Task: estimate the SevenNet-0 (machine-learned potential) result for A15 Ti₃Sb.
Answer: unit cell volume (8 atoms) 142.5 Å³

Q: What does PET-OMat-S (machine-learned potential) give for rhombohedral In₃Al₂P₅ in R3m, #160?
A: The unit cell volume (hexagonal axes) is 722.1 Å³ and the number of atoms in the cell is 30.

Q: What does r2SCAN+rVV10 give for 1T-hafnium ditelluride in P-3m1, #164?
A: The unit cell volume is 92.55 Å³ and the number of formula units Z is 1.

Q: What does r2SCAN give for Si3BN5 in P3?
A: The unit cell volume (54 atoms) is 546.5 Å³.

Task: estimate the SevenNet-0 (machine-learned potential) result for rhombohedral Pb₄SSe₃ in R-3m, #166.
Answer: unit cell volume (hexagonal axes) 704.1 Å³ and number of atoms in the cell 24

Q: What does PBEsol give for orthorhombic MgZn₂SSe₂ in Imm2, #44?
A: The unit cell volume is 269.2 Å³ and the number of atoms in the cell is 12.

Task: estimate the r2SCAN result for tetragonal W₄ReB₂P in I4/mcm, #140.
Answer: unit cell volume 393.0 Å³ and number of atoms in the cell 32

Q: What does r2SCAN give for Ra2Pd2Au in Cmce?
A: The unit cell volume (Z = 4) is 561.2 Å³ and the volume per atom is 28.06 Å³.

Task: estimate the r2SCAN+rVV10 result for CdAlSbS in Pca21.
Answer: unit cell volume 426.9 Å³ and number of formula units Z 4

Task: estimate the r2SCAN result for hexagonal PrHoAl₄ in P6/mmm, #191.
Answer: volume of the conventional unit cell (Z = 1) 131.2 Å³ and volume per atom 21.86 Å³

Task: estimate the LDA result for TiAl2 in P6222.
Answer: conventional cell volume (Z = 3) 145.1 Å³

Task: estimate the r2SCAN result for tetragonal CuIn₃P₂S₂ in P-4m2, #115.
Answer: unit cell volume (Z = 1) 187.7 Å³

Q: What does PET-OMat-S (machine-learned potential) give for rhombohedral Sc₂AsS in R-3m, #166?
A: The unit cell volume (hexagonal axes) is 230.8 Å³ and the number of formula units Z is 3.

Task: estimate the r2SCAN result for FeTaO4 in Pmc21.
Answer: conventional cell volume (Z = 2) 144.4 Å³

Task: estimate the r2SCAN result for trigonal Li₃Zn₂ScS₅ in P3m1, #156.
Answer: cell volume V 195.0 Å³, number of formula units Z 1 and volume per atom 17.73 Å³

Task: estimate the r2SCAN result for tetragonal YbRh₂B₂C in I4/mmm, #139.
Answer: cell volume V (Z = 2) 146.2 Å³